Computed values

compound & symmetry & functional & Sommerfeld coefficient [mJ/(mol K²)] \\
\hline
NbMn8Co3 & P3m1 & PBEsol+DMFT & 96.66 \\
WCo4Pt & F-43m & PBEsol+DMFT & 54.540 \\
Ni3In2Sb & P6/mmm & PBEsol+DMFT & 10.104 \\
Ta4TiFe & C2/m & PBEsol+DMFT & 18.504 \\